* BaSb2Te4 (Cmcm): r²SCAN+rVV10 formation energy -0.63 eV/atom
* PbO2 (I4_1/amd): r²SCAN mean Bader basin volume (Pb) 14.7 Å³, mean Bader basin volume (O) 16.7 Å³